DFT results

We ran r²SCANh on KAu<sub>3</sub>S<sub>2</sub> [P-3m1, No. 164] and found that its volume per atom is 27.5 Å³ per atom.